DFT results

Rb2Na3TlSe4 (No. 132) was studied in r2SCAN+rVV10, where its computed band gap equals 1.32 eV.

Within HSE06@PBE, HfGeSi2O8 (I-4m2) (on the lattice of HfSnSi2O8) is found to have a computed band gap of 2.63 eV.

NiAs-type magnesium selenide was studied in PBEsol, where its static dielectric constant equals 15.3.

Within r2SCAN+rVV10, AgSbP2S6 (No. 163) is found to have an exfoliation energy of 15.4 meV/Å².

Within r²SCAN, Na2ZrF6 (P-31m) is found to have a net magnetic moment of 0.00 μB/atom.

Mn3CoN (P-4m2) was studied in PBE, where its volume equals 10.8 Å³/atom.

Within PET-OMat-S (machine-learned potential), GaVCSi (No. 156) is found to have a bulk modulus of 105 GPa.

rock-salt cesium bromide was studied in PBE0, where its computed smallest direct gap equals 6.330 eV. When CsBr (CsCl type, Pm-3m) is measured, the band gap is 7.3 eV (mostly low-temperature values).

B3C2N2F3 (No. 38) was studied in r2SCAN+rVV10, where its net magnetic moment equals 0.00 μB/atom.

Within r2SCAN+rVV10, Li2BeSe2 (P-4m2) is found to have a net magnetic moment of 0.00 μB/atom.

Within r²SCAN, LiZnSi (No. 216) is found to have a volume of 16.4 Å³/atom.

Within HSE06, Rb2SeCl6 (No. 225) is found to have a computed least direct gap of 3.40 eV.

Ca2RuH6 (No. 225) was studied in r2SCAN+rVV10, where its largest Brillouin figure n⁷p²/ρv equals 126 10⁻⁹ m² s/kg, its change of the mean refractive index with pressure equals 7.31 10⁻³ per GPa, its largest stress-optic coefficient equals 2.84 per TPa and its largest acousto-optic figure of merit for longitudinal sound equals 2.01 10⁻¹⁵ s³/kg.

CaBGeH (No. 156) was studied in PET-OMAD-S (machine-learned potential), where its bulk modulus equals 81 GPa.

Within r²SCAN, Si7B6O23 (No. 146) is found to have a density of 2.04 g/cm³, an energy above competing phases of 37 meV/atom and a cohesive energy of 6.54 eV/atom.

Ba2EuO2I2 (No. 139) was studied in r2SCAN+rVV10, where its density equals 6.05 g/cm³, its energy above competing phases equals 116 meV/atom, its cohesive energy equals 4.77 eV/atom and its states at Fermi level equals 0.24 per eV per atom.

Na2TeCl6 (R-3) was studied in G0W0 from r2SCAN (with r2SCAN's spin-orbit coupling added), where its computed least direct gap by G0W0 with spin-orbit coupling equals 4.83 eV and its computed excess of the least direct gap over the band gap by G0W0 with spin-orbit coupling equals 0.09 eV.

Pd3B (No. 62) was studied in PBE, where its density equals 10.56 g/cm³, its energy above competing phases equals -13 meV/atom, its cohesive energy equals 4.61 eV/atom and its states at Fermi level equals 0.38 per eV per atom. In experiments on Pd3B (Pnma), the density is 10.925 g/cm³ (X-ray).

VMn2Co3As3 (Amm2) was studied in r²SCAN, where its formation energy equals -0.33 eV/atom.

Within r2SCAN+U, MnH2P2O5 (No. 5) is found to have a largest atomic moment of 4.08 μB, a magnetisation of 0.00 T and a lead of parallel spins over the best other order of -2 meV per magnetic atom.

Within MS2, InBN2 (No. 115) is found to have a formation energy of 0.01 eV/atom.

Within PBEsol, K2SnF6 (potassium hexafluorostannate) (No. 225) is found to have a volume of 16.9 Å³/atom.

TlCoF3 (P4/mmm) was studied in r2SCAN+rVV10, where its largest atomic moment equals 2.57 μB, its magnetisation equals 0.00 T and its lead of parallel spins over the best other order equals -86 meV per magnetic atom.

Within r2SCAN+rVV10, RbAuI2Br (C2/m) is found to have a density of 5.54 g/cm³, an energy above competing phases of -1 meV/atom and a cohesive energy of 2.63 eV/atom.

A15 Ta3Au (No. 223) was studied in PET-OMAD-S (machine-learned potential), where its longitudinal speed of sound in a polycrystal equals 4.013 km/s, its transverse speed of sound in a polycrystal equals 1.958 km/s and its elastic Debye temperature equals 253.0 K.

Within PBEsol on HSE06 bands with spin–orbit coupling, ordered Mg0.5Zn0.5Se (No. 166) is found to have an electron mobility at 300 K (mean over directions) of 171.4 cm²/(V s), an electron mobility at 300 K (in the basal plane) of 171.6 cm²/(V s), an electron mobility at 300 K (along c) of 171.0 cm²/(V s), a hole mobility at 300 K (mean over directions) of 13.18 cm²/(V s), a hole mobility at 300 K (in the basal plane) of 16.54 cm²/(V s) and a hole mobility at 300 K (along c) of 6.450 cm²/(V s).

Rb2ThF6 (P-62m) was studied in r²SCAN, where its electronic permittivity equals 2.32.

Within r2SCAN+rVV10, CdIBr (No. 59) is found to have a lowest optical vibration at Γ of 32 cm⁻¹, a highest vibration at Γ, with the longitudinal shift of 164 cm⁻¹ and a least principal static permittivity of 5.82.

Within r²SCAN, CaSnN2 (R-3m) (temperature: 300, carriers: holes, doping: 19) is found to have a share of polar phonons in the pure crystal's scattering of holes at 300 K of 78 %, a holes' deformation potential of 3.0 eV and an electronic permittivity, as AMSET was given it of 6.6.

Within PBE, HoAuGe (P63mc) is found to have a shear modulus of 45.8 GPa and a Young's modulus of 118 GPa.

rock-salt silver bromide was studied in PBE, where its shear modulus (Hill average) equals 8.60 GPa, its Young's modulus (Hill average) equals 24.04 GPa, its elastic constant C11 equals 53.02 GPa, its elastic constant C12 equals 31.96 GPa, its elastic constant C44 equals 7.51 GPa and its highest zone-centre vibration of the computed cell equals 116.1 cm⁻¹. Experimentally, it has a shear modulus of 8.7 GPa (treated as isotropic solid), a Young's modulus of 24.7 GPa, a C11 of 56.3 GPa (bromyrite, single crystal, 299 K), a C12 of 33 GPa (single crystal, 293 K, ultrasonic) and a C44 of 7.3 GPa (single crystal, 298 K).

IrAsTe (No. 29) was studied in r²SCAN, where its net magnetic moment equals 0.00 μB/atom.